Computed values

crystal  space group  functional  result
Co2AuSe4  Fd-3m  r2SCAN  cell volume V (56 atoms) 1058 Å³
HgTl2O  R-3m  HSE06+D3  cell volume V (hexagonal axes) 282.6 Å³; number of atoms in the cell 12